DFT results

Within r²SCAN, tetragonal Ba3Zn2O5 [P4/mmm, no. 123] is found to have a unit cell volume of 170.9 Å³, a number of formula units Z of 1 and a volume per atom of 17.09 Å³. trigonal InBN2 [P3m1, no. 156] was studied in PBE, where its unit cell volume equals 42.94 Å³, its number of atoms in the cell equals 4 and its volume per atom equals 10.74 Å³.